Computed values

We ran r2SCAN+rVV10 on rhombohedral In₂SnTa₂O₆ [R-3] and found that its width of the hyperbolic energy window is 0.30 eV, its C*ab is 6, its CIELAB L* is 72, its redness (a*) is 5, its color coordinate b* is 4 and its minimum plasma energy over polarizations is 0.96 eV.
We ran r²SCAN on Ti5VC3 [C2/m] and found that its width of the hyperbolic energy window is 0.00 eV, its C*ab is 8, its CIELAB L* is 75, its redness (a*) is 0.00, its color coordinate b* is 8 and its minimum plasma energy over polarizations is 1.80 eV.
We ran r²SCAN on orthorhombic LaMg₄Zn₂ [Cmmm] and found that its width of the hyperbolic energy window is 0.00 eV, its C*ab is 2, its CIELAB L* is 85, its redness (a*) is -1, its color coordinate b* is 2 and its minimum plasma energy over polarizations is 4.30 eV.
When rhombohedral Hf₂CN [R-3m] is calculated with r²SCAN, the width of the hyperbolic energy window is 0.00 eV, the C*ab is 33, the CIELAB L* is 64, the redness (a*) is 19, the color coordinate b* is 26 and the minimum plasma energy over polarizations is 6.65 eV.
When rhombohedral BiTe [R-3m] is calculated with r2SCAN+rVV10, the width of the hyperbolic energy window is 0.00 eV, the C*ab is 1, the CIELAB L* is 96, the redness (a*) is 0.00, the color coordinate b* is 1 and the minimum plasma energy over polarizations is 10.43 eV.
When tetragonal PbGe₃ [P-4m2] is calculated with r2SCAN+rVV10, the width of the hyperbolic energy window is 0.00 eV, the C*ab is 2, the CIELAB L* is 72, the redness (a*) is 1, the color coordinate b* is -2 and the minimum plasma energy over polarizations is 1.70 eV.
We ran r²SCAN on orthorhombic BeAlB₄ [Cmcm] and found that its width of the hyperbolic energy window is 0.00 eV, its C*ab is 3, its CIELAB L* is 72, its redness (a*) is -1, its color coordinate b* is -3 and its minimum plasma energy over polarizations is 4.13 eV.
When orthorhombic NbVCo [Amm2] is calculated with r²SCAN, the width of the hyperbolic energy window is 0.00 eV, the C*ab is 1, the CIELAB L* is 82.6, the redness (a*) is 0.00, the color coordinate b* is 1 and the minimum plasma energy over polarizations is 1.62 eV.